We ran MACE-MPA-0 (machine-learned potential) on Ni2CoGaO6 (R3, rhombohedral) and found that its unit cell volume (hexagonal axes) is 286.7 Å³, its number of atoms in the cell is 30 and its volume per atom is 9.555 Å³.
When Li2SiO3 (Cmc21, orthorhombic) is calculated with PBEsol, the unit cell volume (Z = 4) is 235.8 Å³.
When Be2FeN2 (P-3m1, trigonal) is calculated with r²SCAN, the unit cell volume is 37.80 Å³ and the number of atoms in the cell is 5.
When HgCdSTe (P3m1, trigonal) is calculated with HSE06, the unit cell volume is 121.2 Å³ and the number of formula units Z is 1.
When Al2SbAs (Cmmm) is calculated with HSE06, the unit cell volume is 436.6 Å³ and the number of formula units Z is 4.
When Ag4Al (R-3m, rhombohedral) is calculated with LDA, the unit cell volume (hexagonal axes) is 239.4 Å³ and the number of atoms in the cell is 15.
When NaSn6Ge24WTe32 (R3m, rhombohedral) is calculated with r²SCAN+rVV10, the unit cell volume (hexagonal axes, Z = 3) is 5414 Å³.
We ran PET-OMAD-S (machine-learned potential) on Ba2CuO2F (R-3m) and found that its unit cell volume (hexagonal axes, 18 atoms) is 381.9 Å³.